AuP in #74, electron carriers; r2SCAN+SOC (remark: The undoped crystal's own electrons and holes change the coefficient by 10 μV/K or more up to 10¹⁸ per cm³ at 900 K, and the second set's often at heavier doping and lower temperature too. Those values hang on the gap, and on giving electrons and holes the same relaxation time. r2SCAN usually makes a gap too narrow. HSE06 gives these bands a gap of 1.19 eV); S (600 K, doping 1e+18 cm⁻³) -464 uV/K; S (600 K, doping 1e+19 cm⁻³) -272 uV/K; S (600 K, doping 1e+20 cm⁻³) -116 uV/K
Pb2O3 in #148, p-type carriers; r2SCAN+SOC; S (600 K, doping 1e+18 cm⁻³) 735 uV/K; S (600 K, doping 1e+19 cm⁻³) 536 uV/K; S (600 K, doping 1e+20 cm⁻³) 338 uV/K; S (600 K, doping 1e+21 cm⁻³) 142 uV/K
GaTiSbO6 in #102, electron carriers; HSE06+SOC; S (600 K, doping 1e+18 cm⁻³) -609 uV/K; S (600 K, doping 1e+19 cm⁻³) -411 uV/K; S (600 K, doping 1e+20 cm⁻³) -222 uV/K; S (600 K, doping 1e+21 cm⁻³) -90 uV/K
Rb2(H3PO4)(SeO4) in Pc, electrons; r2SCAN+SOC; S (600 K, doping 1e+18 cm⁻³) -533 uV/K; S (600 K, doping 1e+19 cm⁻³) -337 uV/K; S (600 K, doping 1e+20 cm⁻³) -155 uV/K; S (600 K, doping 1e+21 cm⁻³) -36 uV/K
Sc2Rh5GeB2 in #127, electron carriers; r2SCAN+SOC (remark: The undoped crystal's own electrons and holes change the coefficient by 10 μV/K or more up to 10²¹ per cm³ at 300 K, up to 10²¹ at 600 K and up to 10²¹ at 900 K, and the second set's often at heavier doping and lower temperature too. Those values hang on the overlap, and on giving electrons and holes the same relaxation time. r2SCAN can close a real gap. HSE06 gives these bands no gap); S (600 K, doping 1e+18 cm⁻³) -24 uV/K; S (600 K, doping 1e+19 cm⁻³) -24 uV/K; S (600 K, doping 1e+20 cm⁻³) -24 uV/K; S (600 K, doping 1e+21 cm⁻³) -23 uV/K
WTe2 in #187, electron carriers; r2SCAN+SOC (remark: The undoped crystal's own electrons and holes change the coefficient by 10 μV/K or more up to 10¹⁹ per cm³ at 900 K, and the second set's often at heavier doping and lower temperature too. Those values hang on the gap, and on giving electrons and holes the same relaxation time. r2SCAN usually makes a gap too narrow. HSE06 gives these bands a gap of 0.97 eV); S (600 K, doping 1e+18 cm⁻³) -681 uV/K; S (600 K, doping 1e+19 cm⁻³) -488 uV/K; S (600 K, doping 1e+20 cm⁻³) -293 uV/K; S (600 K, doping 1e+21 cm⁻³) -114 uV/K
CsYMo2O8 in P2/c, electrons; HSE06+SOC; S (600 K, doping 1e+18 cm⁻³) -734 uV/K; S (600 K, doping 1e+19 cm⁻³) -536 uV/K; S (600 K, doping 1e+20 cm⁻³) -339 uV/K; S (600 K, doping 1e+21 cm⁻³) -155 uV/K
CsLuS2 in #166, electron carriers; r2SCAN+SOC; S (600 K, doping 1e+18 cm⁻³) -597 uV/K; S (600 K, doping 1e+19 cm⁻³) -399 uV/K; S (600 K, doping 1e+20 cm⁻³) -209 uV/K; S (600 K, doping 1e+21 cm⁻³) -68 uV/K
BeCdSi2P4 in #82, p-type carriers; HSE06+SOC; S (600 K, doping 1e+18 cm⁻³) 642 uV/K; S (600 K, doping 1e+19 cm⁻³) 446 uV/K; S (600 K, doping 1e+20 cm⁻³) 261 uV/K; S (600 K, doping 1e+21 cm⁻³) 127 uV/K
BaAl2Ti2O8 in #147, p-type carriers; r2SCAN+SOC; S (600 K, doping 1e+18 cm⁻³) 850 uV/K; S (600 K, doping 1e+19 cm⁻³) 652 uV/K; S (600 K, doping 1e+20 cm⁻³) 453 uV/K; S (600 K, doping 1e+21 cm⁻³) 256 uV/K
ordered MoSe0.5S1.5 in #156, electron carriers; HSE06+SOC; S (600 K, doping 1e+18 cm⁻³) -599 uV/K; S (600 K, doping 1e+19 cm⁻³) -401 uV/K; S (600 K, doping 1e+20 cm⁻³) -208 uV/K; S (600 K, doping 1e+21 cm⁻³) -89 uV/K
rock-salt ZrC in Fm-3m, electrons; r2SCAN+SOC (remark: The undoped crystal's own electrons and holes change the coefficient by 10 μV/K or more up to 10²¹ per cm³ at 300 K, up to 10²¹ at 600 K and up to 10²¹ at 900 K, and the second set's often at heavier doping and lower temperature too. Those values hang on the overlap, and on giving electrons and holes the same relaxation time. r2SCAN can close a real gap. HSE06 gives these bands no gap); S (600 K, doping 1e+18 cm⁻³) -14 uV/K; S (600 K, doping 1e+19 cm⁻³) -14 uV/K; S (600 K, doping 1e+20 cm⁻³) -15 uV/K; S (600 K, doping 1e+21 cm⁻³) -19 uV/K
Cu3POSe3 in Cm, electrons; r2SCAN+SOC (remark: The undoped crystal's own electrons and holes change the coefficient by 10 μV/K or more up to 10¹⁸ per cm³ at 600 K and up to 10¹⁹ at 900 K, and the second set's often at heavier doping and lower temperature too. Those values hang on the gap, and on giving electrons and holes the same relaxation time. r2SCAN usually makes a gap too narrow. HSE06 gives these bands a gap of 1.28 eV); S (600 K, doping 1e+18 cm⁻³) -432 uV/K; S (600 K, doping 1e+19 cm⁻³) -271 uV/K; S (600 K, doping 1e+20 cm⁻³) -151 uV/K; S (600 K, doping 1e+21 cm⁻³) -72 uV/K
sulphotsumoite (Bi3Te2S), p-type carriers; r2SCAN+SOC (remark: The undoped crystal's own electrons and holes change the coefficient by 10 μV/K or more up to 10¹⁹ per cm³ at 300 K, up to 10²⁰ at 600 K and up to 10²⁰ at 900 K, and the second set's often at heavier doping and lower temperature too. Those values hang on the gap, and on giving electrons and holes the same relaxation time. r2SCAN usually makes a gap too narrow. HSE06 gives these bands a gap of 0.04 eV); S (600 K, doping 1e+19 cm⁻³) 32 uV/K; S (600 K, doping 1e+20 cm⁻³) 74 uV/K; S (600 K, doping 1e+21 cm⁻³) 30 uV/K
ZrGeTe in P4/nmm, electrons; HSE06+SOC; S (600 K, doping 1e+21 cm⁻³) 3 uV/K
zincblende GaN in #216, p-type carriers; HSE06+SOC; S (600 K, doping 1e+18 cm⁻³) 714 uV/K; S (600 K, doping 1e+19 cm⁻³) 516 uV/K; S (600 K, doping 1e+20 cm⁻³) 320 uV/K; S (600 K, doping 1e+21 cm⁻³) 139 uV/K